Computed values

r2SCAN+U predicts that Zn2VO(PO4)2 (space group I4cm, #108) has an upper-bound estimate of the polarization reversal barrier E_b of 169 meV/atom.